Computed values

formula  symmetry  theory  remark  result
CdSnO2  P4mm  vdW-DF-cx  doubtful: it relaxed to a cell whose proportions differ from the given one's by over 8%  cell volume 65.60 Å³; number of formula units Z 1; volume per atom 16.40 Å³
trigonal Ge₅Te₆Cl₈  No. 147  r²SCAN+rVV10  -  cell volume V 604.6 Å³; number of atoms in the cell 19; volume per atom 31.82 Å³
rhombohedral Mo₂NbTiO₆  No. 146  r²SCAN  -  unit-cell volume (hexagonal axes) 333.2 Å³; number of atoms in the cell 30
LiSr3TaO6  R-3c  r²SCAN  -  volume of the unit cell (hexagonal axes, Z = 6) 931.3 Å³
CeHf2O6  P-31m  r²SCAN  -  conventional cell volume 122.4 Å³; number of formula units Z 1
orthorhombic Ga₅NiPdSr  No. 44  GGA-PBEsol  -  volume of the unit cell 282.7 Å³; number of formula units Z 2
rhombohedral Au₆Ta₇  No. 166  r²SCAN  -  unit cell volume (hexagonal axes, 39 atoms) 694.4 Å³
tetragonal AlNiCoTi  No. 99  GGA-PBEsol  doubtful  unit cell volume (Z = 1) 49.07 Å³; volume per atom 12.27 Å³
orthorhombic Nb₃TiC₄  No. 65  GGA-PBEsol  -  unit cell volume (Z = 2) 172.0 Å³; volume per atom 10.75 Å³
MgLaCu2  Fm-3m  GGA-PBEsol  -  cell volume V 314.0 Å³; number of formula units Z 4
orthorhombic VTe₅  No. 63  r²SCAN  -  cell volume (24 atoms) 800.4 Å³; volume per atom 33.35 Å³
Mg2Al2Se5  P-3m1  r²SCAN+rVV10  -  volume of the conventional unit cell (Z = 1) 208.3 Å³
hexagonal AlTa₆SiC₄  No. 187  PET-OMat-S (machine-learned potential)  -  unit-cell volume (12 atoms) 158.2 Å³
tetragonal AlAu₂Pd₂  No. 139  GGA-PBEsol  -  volume of the unit cell 152.6 Å³; number of formula units Z 2
orthorhombic SnHfSrS₅  No. 19  r²SCAN  -  unit-cell volume 817.9 Å³; number of formula units Z 4
monoclinic TaRhSr₂O₆  No. 14  r²SCAN+rVV10  -  cell volume V 248.0 Å³; number of formula units Z 2; volume per atom 12.40 Å³
cubic InRu₂Pa  No. 225  GGA-PBEsol  -  unit cell volume 287.7 Å³; number of atoms in the cell 16
trigonal MnRe₂B₂  No. 164  r²SCAN  -  cell volume (Z = 1) 56.45 Å³
tetragonal Ga₁₂IrLa₂  No. 125  r²SCAN  -  unit cell volume 586.8 Å³; number of atoms in the cell 30
hexagonal YSH  No. 187  LDA  -  unit cell volume 42.73 Å³; number of atoms in the cell 3; volume per atom 14.24 Å³
geversite (platinum diantimonide)  -  r²SCAN+rVV10  -  cell volume V (Z = 4) 271.9 Å³
Li5Ni13O18  C2/m  r²SCAN+U  -  unit cell volume 631.4 Å³; number of formula units Z 2
Sb2TeSeS  C2/m  PET-OMat-S+D3(BJ) (machine-learned potential)  -  unit cell volume (20 atoms) 548.5 Å³
monoclinic MgSnAs₂O₈  No. 12  r²SCAN  -  cell volume V 294.2 Å³; number of atoms in the cell 24; volume per atom 12.26 Å³